Simulation summary

1. CuIn4IrSc2 in Amm2: r2SCAN mean Bader atomic volume of scandium 12.8 Å^3, mean Bader atomic volume of iridium 26.2 Å^3, mean Bader atomic volume of copper 18.2 Å^3, mean Bader atomic volume of indium 22.4 Å^3
2. Zr2Ni3Ga5 in Cmc21: r2SCAN mean Bader atomic volume of zirconium 14.2 Å^3, mean Bader atomic volume of nickel 14.9 Å^3, mean Bader atomic volume of gallium 15.3 Å^3
3. ordered AuBr0.25Cl0.75 in Cmm2: r²SCAN+rVV10 mean Bader atomic volume of gold 23.1 Å^3, mean Bader atomic volume of bromine 30.5 Å^3, mean Bader atomic volume of chlorine 25.7 Å^3
4. CuO4Pt in P2_1/c: r²SCAN+U mean Bader atomic volume of copper 7.9 Å^3, mean Bader atomic volume of platinum 11.6 Å^3, mean Bader atomic volume of oxygen 10.6 Å^3
5. F4MgNa2 in Pbam: r2SCAN mean Bader atomic volume of sodium 8.0 Å^3, mean Bader atomic volume of magnesium 4.5 Å^3, mean Bader atomic volume of fluorine 15.3 Å^3
6. Ag2CaSr2 in P4/mbm: r2SCAN mean Bader atomic volume of strontium 23.8 Å^3, mean Bader atomic volume of calcium 29.0 Å^3, mean Bader atomic volume of silver 43.8 Å^3
7. CaGe3Sr4 in I4/mcm: r2SCAN mean Bader atomic volume of strontium 23.6 Å^3, mean Bader atomic volume of calcium 16.8 Å^3, mean Bader atomic volume of germanium 47.9 Å^3
8. Ni2ScZn in I4/mmm: r2SCAN mean Bader atomic volume of scandium 9.8 Å^3, mean Bader atomic volume of nickel 15.1 Å^3, mean Bader atomic volume of zinc 13.5 Å^3
9. Ag2SbS3 in Immm: r2SCAN mean Bader atomic volume of silver 17.7 Å^3, mean Bader atomic volume of antimony 18.4 Å^3, mean Bader atomic volume of sulfur 21.9 Å^3
10. Ga3Nb4V in I4/mcm: r2SCAN mean Bader atomic volume of niobium 16.4 Å^3, mean Bader atomic volume of vanadium 12.4 Å^3, mean Bader atomic volume of gallium 17.3 Å^3
11. AsCoSc in Pnma: r2SCAN mean Bader atomic volume of scandium 10.7 Å^3, mean Bader atomic volume of cobalt 13.8 Å^3, mean Bader atomic volume of arsenic 20.7 Å^3
12. Ge2IrSe2Te2 in C2/m: r²SCAN+rVV10 mean Bader atomic volume of germanium 17.4 Å^3, mean Bader atomic volume of iridium 20.4 Å^3, mean Bader atomic volume of tellurium 28.7 Å^3, mean Bader atomic volume of selenium 28.4 Å^3
13. ordered BaSe0.5S0.5 in I4_1/amd: r²SCAN+rVV10 mean Bader atomic volume of barium 28.2 Å^3, mean Bader atomic volume of selenium 42.4 Å^3, mean Bader atomic volume of sulfur 38.7 Å^3
14. CeMg2Si2 in P4/mmm: r2SCAN mean Bader atomic volume of cerium 22.7 Å^3, mean Bader atomic volume of magnesium 8.0 Å^3, mean Bader atomic volume of silicon 32.9 Å^3
15. AlMnNbRu in F-43m: r2SCAN mean Bader atomic volume of niobium 14.1 Å^3, mean Bader atomic volume of manganese 13.4 Å^3, mean Bader atomic volume of ruthenium 22.9 Å^3, mean Bader atomic volume of aluminum 8.7 Å^3
16. In3Sr2 in Cmce: r2SCAN mean Bader atomic volume of strontium 23.1 Å^3, mean Bader atomic volume of indium 38.9 Å^3
17. La2Ni6Al in P-3m1: r2SCAN mean Bader atomic volume of lanthanum 19.7 Å^3, mean Bader atomic volume of nickel 15.4 Å^3, mean Bader atomic volume of aluminum 9.0 Å^3
18. YPd9Au2 in P4/mmm: r2SCAN mean Bader atomic volume of yttrium 12.9 Å^3, mean Bader atomic volume of palladium 16.2 Å^3, mean Bader atomic volume of gold 17.4 Å^3
19. Ba2GdAmO6 in Fm-3m: r2SCAN mean Bader atomic volume of barium 24.7 Å^3, mean Bader atomic volume of gadolinium 13.7 Å^3, mean Bader atomic volume of americium 13.9 Å^3, mean Bader atomic volume of oxygen 14.9 Å^3
20. AuO3Y in Pbcm: r2SCAN mean Bader atomic volume of yttrium 12.3 Å^3, mean Bader atomic volume of gold 17.6 Å^3, mean Bader atomic volume of oxygen 12.3 Å^3
21. Ba2HfS6Zr in Fm-3m: r²SCAN+rVV10 mean Bader atomic volume of barium 27.6 Å^3, mean Bader atomic volume of hafnium 11.7 Å^3, mean Bader atomic volume of zirconium 11.9 Å^3, mean Bader atomic volume of sulfur 28.4 Å^3
22. AuGa2Ti3 in P4/mmm: r2SCAN mean Bader atomic volume of titanium 11.7 Å^3, mean Bader atomic volume of gold 21.8 Å^3, mean Bader atomic volume of gallium 19.3 Å^3
23. AlAu4Ti in C2/m: r2SCAN mean Bader atomic volume of titanium 9.7 Å^3, mean Bader atomic volume of gold 20.7 Å^3, mean Bader atomic volume of aluminum 7.1 Å^3
24. C10H12ClF6N4OPPtS in P-1: r²SCAN+rVV10 mean Bader atomic volume of platinum 21.2 Å^3, mean Bader atomic volume of carbon 9.5 Å^3, mean Bader atomic volume of phosphorus 2.1 Å^3, mean Bader atomic volume of oxygen 18.6 Å^3, mean Bader atomic volume of nitrogen 13.5 Å^3, mean Bader atomic volume of hydrogen 5.6 Å^3